PtRh4Au4 in I4/mmm / BEEF-vdW (remark: another spin order may be lower) / magnetic moment: 3.76 μB/formula unit
Sr2MnWO6 in P2_1/c / r2SCAN (remark: not the ground state) / magnetic moment: 5.0 μB/formula unit